Calculated properties

| compound | symmetry | system | theory | Δμ_tot of the cell upon incorporation of a single N atom [μ_B] |
|---|---|---|---|---|
| Zr5Al3N | P6_3/mcm | N self-interstitial | r2SCAN | 0.00 |